Calculated properties

compound  symmetry  method  result
Ca2ZnP2  Cmc21, #36  r²SCAN  Zn 3d electron count per atom (filled states) 10; band center ε_3d − E_VBM of occupied Zn states -7.08 eV; P 3p electron count per atom (filled states) 4.9; band center ε_3p − E_VBM of occupied P states -1.98 eV
Co2O(PO4)  C2/c, #15  r2SCAN+U  Co 3d electron count per atom (filled states) 7.0; band center ε_3d − E_VBM of occupied Co states -3.67 eV; P 3p electron count per atom (filled states) 1.0; band center ε_3p − E_VBM of occupied P states -5.94 eV; O 2p electron count per atom (filled states) 5.1; band center ε_2p − E_VBM of occupied O states -3.60 eV
C6H9ClN2O6S  P21, #4  r2SCAN+rVV10  C 2p electron count per atom (filled states) 2.9; band center ε_2p − E_VBM of occupied C states -4.16 eV; H 1s electron count per atom (filled states) 0.6; band center ε_1s − E_VBM of occupied H states -6.25 eV; O 2p electron count per atom (filled states) 4.8; band center ε_2p − E_VBM of occupied O states -2.89 eV
Ti4SnSbN2  P-6m2, #187  r²SCAN  Ti 3d electron count per atom (filled states) 2.8; occupied Ti 3d band center relative to the Fermi level -2.52 eV; Sn 5s electron count per atom (filled states) 1.5; occupied Sn 5s band center relative to the Fermi level -7.80 eV; Sn 5p electron count per atom (filled states) 2.9; occupied Sn 5p band center relative to the Fermi level -3.50 eV
Sc5NiGa2  Pbam, #55  r²SCAN  Ga 4p electron count per atom (filled states) 2.8; occupied Ga 4p band center relative to the Fermi level -1.89 eV
Nb3AlB4  Pmmm, #47  r²SCAN  Nb 4d electron count per atom (filled states) 4.2; occupied Nb 4d band center relative to the Fermi level -3.34 eV; Al 3p electron count per atom (filled states) 2.0; occupied Al 3p band center relative to the Fermi level -3.80 eV; B 2p electron count per atom (filled states) 2.4; occupied B 2p band center relative to the Fermi level -5.22 eV
C18H4F4N4S4  P-1  r2SCAN+rVV10  C 2p electron count per atom (filled states) 2.3; band center ε_2p − E_VBM of occupied C states -6.24 eV; H 1s electron count per atom (filled states) 0.6; band center ε_1s − E_VBM of occupied H states -6.94 eV; N 2p electron count per atom (filled states) 3.3; band center ε_2p − E_VBM of occupied N states -4.75 eV
Ag3RuBr6Cl2  C2/m, #12  r2SCAN+rVV10  Cl 3p electron count per atom (filled states) 5.5; occupied Cl 3p band center relative to the Fermi level -3.10 eV
Rb3Pb2PaSe6  C2/m, #12  r2SCAN+rVV10  Pa 5f electron count per atom (filled states) 1.7; band center ε_5f − E_VBM of occupied Pa states -0.98 eV; Se 4p electron count per atom (filled states) 4.7; band center ε_4p − E_VBM of occupied Se states -1.58 eV
Zn3Al4Cr2O12  C2/m, #12  r2SCAN+U  Zn 3d electron count per atom (filled states) 9.9; band center ε_3d − E_VBM of occupied Zn states -4.77 eV; Al 3p electron count per atom (filled states) 0.6; band center ε_3p − E_VBM of occupied Al states -4.70 eV; Cr 3d electron count per atom (filled states) 4.1; band center ε_3d − E_VBM of occupied Cr states -1.91 eV
CsTa3O6(SeO3)2  P-3m1  r²SCAN  Cs 5p electron count per atom (filled states) 6.0; band center ε_5p − E_VBM of occupied Cs states -5.60 eV; Ta 5d electron count per atom (filled states) 2.3; band center ε_5d − E_VBM of occupied Ta states -3.76 eV; Se 4p electron count per atom (filled states) 2.1; band center ε_4p − E_VBM of occupied Se states -4.72 eV
Li2PuSbS4  P2/m, #10  r²SCAN  Pu 6d electron count per atom (filled states) 2.1; Pu 5f electron count per atom (filled states) 5.3; band center ε_5f − E_VBM of occupied Pu states -0.71 eV; Sb 5s electron count per atom (filled states) 1.9; band center ε_5s − E_VBM of occupied Sb states -8.20 eV; Sb 5p electron count per atom (filled states) 2.2
BaCaZr2O6  Cmmm, #65  r²SCAN  Ba 5p electron count per atom (filled states) 5.9; band center ε_5p − E_VBM of occupied Ba states -10.25 eV; Zr 4d electron count per atom (filled states) 1.8; band center ε_4d − E_VBM of occupied Zr states -2.78 eV; O 2p electron count per atom (filled states) 5.1; band center ε_2p − E_VBM of occupied O states -1.71 eV
Pd3Tl2S2  R-3m  r²SCAN  S 3p electron count per atom (filled states) 4.5; occupied S 3p band center relative to the Fermi level -3.65 eV
Magnéli phase V5O9  -  r2SCAN+U  V 3d electron count per atom (filled states) 3.0; occupied V 3d band center relative to the Fermi level -3.83 eV; O 2p electron count per atom (filled states) 4.9; occupied O 2p band center relative to the Fermi level -5.08 eV
Y2ScNi2  C2/m, #12  r²SCAN  Y 4d electron count per atom (filled states) 2.2; occupied Y 4d band center relative to the Fermi level -1.76 eV; Sc 3d electron count per atom (filled states) 1.8; occupied Sc 3d band center relative to the Fermi level -1.66 eV; Ni 3d electron count per atom (filled states) 8.9; occupied Ni 3d band center relative to the Fermi level -2.00 eV
Y2Rh4Pt2B  I4/mmm  r²SCAN  B 2p electron count per atom (filled states) 2.4; occupied B 2p band center relative to the Fermi level -4.77 eV
MnFe6Ge  P-6m2, #187  r²SCAN  Mn 3d electron count per atom (filled states) 5.5; occupied Mn 3d band center relative to the Fermi level -3.80 eV; Fe 3d electron count per atom (filled states) 6.8; occupied Fe 3d band center relative to the Fermi level -2.59 eV; Ge 4s electron count per atom (filled states) 1.5; occupied Ge 4s band center relative to the Fermi level -9.93 eV
RuAsO4  I41md, #109  r²SCAN  O 2p electron count per atom (filled states) 4.8; occupied O 2p band center relative to the Fermi level -5.50 eV
Ba2Mg3Zn6  Cmmm, #65  r²SCAN  Ba 5p electron count per atom (filled states) 6.0; occupied Ba 5p band center relative to the Fermi level -13.81 eV; Zn 3d electron count per atom (filled states) 10; occupied Zn 3d band center relative to the Fermi level -7.37 eV
KPuCl5  C2/c  r2SCAN+U  K 3p electron count per atom (filled states) 6.0; band center ε_3p − E_VBM of occupied K states -11.54 eV; Pu 6d electron count per atom (filled states) 2.2; Pu 5f electron count per atom (filled states) 4.8; band center ε_5f − E_VBM of occupied Pu states -1.64 eV; Cl 3p electron count per atom (filled states) 5.4
FeGeOS  Pca21, #29  r²SCAN  O 2p electron count per atom (filled states) 5.0; band center ε_2p − E_VBM of occupied O states -5.24 eV; S 3p electron count per atom (filled states) 4.9; band center ε_3p − E_VBM of occupied S states -4.06 eV
RbZn2P3O10  C2/c, #15  r²SCAN  Rb 4p electron count per atom (filled states) 6.0; band center ε_4p − E_VBM of occupied Rb states -8.07 eV; Zn 3d electron count per atom (filled states) 9.9; band center ε_3d − E_VBM of occupied Zn states -3.67 eV; P 3p electron count per atom (filled states) 1.1; band center ε_3p − E_VBM of occupied P states -5.41 eV
KAgCl4  C2/c, #15  r2SCAN+rVV10  K 3p electron count per atom (filled states) 6.0; band center ε_3p − E_VBM of occupied K states -11.19 eV; Ag 4d electron count per atom (filled states) 9.3; band center ε_4d − E_VBM of occupied Ag states -3.87 eV; Cl 3p electron count per atom (filled states) 5.5; band center ε_3p − E_VBM of occupied Cl states -1.34 eV